Calculations on SrCu2O4 (space group I41/a) with PBEsol yield a volume of the conventional unit cell of 334.1 Å³, a number of atoms in the cell of 28 and a volume per atom of 11.93 Å³.